DFT results

Crystal & Space group & Theory & Remark & Result \\
\hline
rhombohedral Be7SiN6 & R-3m, no. 166 & r2SCAN meta-GGA & - & conventional cell volume (hexagonal axes, 84 atoms) 611.5 Å³ \\
hexagonal Y2Cl3I3 & P-6, no. 174 & r2SCAN meta-GGA & doubtful: it relaxed to a cell whose proportions differ from the given one's by over 8% & unit-cell volume (8 atoms) 280.4 Å³ \\
monoclinic Sr3Rh & C2/m, no. 12 & r2SCAN+rVV10 & - & volume of the unit cell 664.0 Å³; number of formula units Z 4; volume per atom 41.50 Å³ \\
tetragonal Ni2CuIn & P4/mmm, no. 123 & GGA-PBEsol & - & cell volume (4 atoms) 51.11 Å³; volume per atom 12.78 Å³ \\
orthorhombic NbCoPtAl & Pmmm, no. 47 & r2SCAN meta-GGA & - & cell volume V (Z = 1) 57.24 Å³ \\
triclinic cadmium diarsenate & P-1, no. 2 & r2SCAN meta-GGA & - & cell volume (22 atoms) 305.2 Å³ \\
cubic LiPbBr3 & Pm-3m, no. 221 & HSE06 hybrid DFT & - & cell volume V 206.2 Å³; number of formula units Z 1; volume per atom 41.24 Å³ \\
monoclinic Na3SbF6 & P2_1/c, no. 14 & r2SCAN meta-GGA & - & cell volume V (20 atoms) 284.6 Å³; volume per atom 14.23 Å³ \\
monoclinic PbHgCl6 & C2, no. 5 & r2SCAN+rVV10 & - & cell volume (Z = 2) 442.1 Å³ \\
orthorhombic dibarium germanate & Ama2, no. 40 & mBEEF & - & cell volume 510.4 Å³; number of formula units Z 4 \\
SnGe3S4 & Pm & r2SCAN+rVV10 & - & unit-cell volume 175.3 Å³; number of formula units Z 1 \\
orthorhombic TiTaNi2Al4 & Pmm2, no. 25 & HSE06 hybrid DFT & - & unit cell volume (8 atoms) 114.5 Å³ \\
NaCl-type tin antimonide & - & r2SCAN meta-GGA & - & cell volume (Z = 4) 230.1 Å³ \\
orthorhombic Ca2AuBi & Immm, no. 71 & HISS & - & unit cell volume 221.1 Å³; number of atoms in the cell 8 \\
HfZr3W4Ag4 & I4mm & r2SCAN meta-GGA & - & volume of the unit cell 436.0 Å³; number of atoms in the cell 24; volume per atom 18.17 Å³ \\
trigonal PbHg3SSe3 & P3m1, no. 156 & HSE06 hybrid DFT & - & unit cell volume 247.1 Å³; number of formula units Z 1 \\
zinc metagermanate ilmenite & - & HSE06 hybrid DFT & - & volume of the unit cell (hexagonal axes, 30 atoms) 297.5 Å³ \\
monoclinic Sr4NiPd3B4N4 & Pm, no. 6 & r2SCAN meta-GGA & - & unit cell volume (Z = 1) 259.8 Å³; volume per atom 16.24 Å³ \\
rhombohedral Zr2FeAl3 & R-3m, no. 166 & r2SCAN meta-GGA & - & unit cell volume (hexagonal axes) 305.8 Å³; number of atoms in the cell 18 \\
RbTiO(PO4) & Pna21 & MS2 & - & conventional cell volume (64 atoms) 890.9 Å³ \\
monoclinic calcium metavanadate & C2/m, no. 12 & GGA-PBEsol & - & unit cell volume (Z = 2) 261.8 Å³ \\
orthorhombic Ti2GeO6 & C222, no. 21 & CHGNet 0.3.0 (machine-learned potential) & - & unit cell volume (Z = 2) 346.7 Å³ \\
tetragonal ZnZrBi & P4/nmm, no. 129 & r2SCAN+SOC & - & cell volume V 136.6 Å³; number of formula units Z 2 \\
rhombohedral Bi16HfSn15O56 & R-3, no. 148 & r2SCAN meta-GGA & - & unit cell volume (hexagonal axes) 3664 Å³; number of formula units Z 3; volume per atom 13.88 Å³ \\
tetragonal Zr3P & P4_2/n, no. 86 & r2SCAN meta-GGA & - & conventional cell volume (Z = 8) 631.4 Å³; volume per atom 19.73 Å³ \\
tetragonal rhenium oxide trichloride & P4_2/mnm, no. 136 & r2SCAN meta-GGA & - & volume of the unit cell 443.6 Å³; number of formula units Z 4; volume per atom 22.18 Å³ \\
Ba6PtAs2 & C2/m & r2SCAN+rVV10 & - & cell volume (Z = 2) 895.7 Å³ \\
Y2ScAu & Imm2 & GGA-PBEsol & - & unit-cell volume 198.3 Å³; number of formula units Z 2 \\
tetragonal HfZrSi2O8 & I-4m2, no. 119 & GGA-PBE & - & unit cell volume 266.0 Å³; number of formula units Z 2 \\
Mg2Be2TeSe3 & C2 & HSE06 hybrid DFT & - & unit cell volume (16 atoms) 363.0 Å³ \\
cubic Ti2TaSn & Fm-3m, no. 225 & MACE-MPA-0 (machine-learned potential) & - & conventional cell volume 273.1 Å³; number of atoms in the cell 16; volume per atom 17.07 Å³ \\
tetragonal Ca4GeSe5 & I4, no. 79 & r2SCAN+rVV10 & - & unit cell volume 508.2 Å³; number of formula units Z 2 \\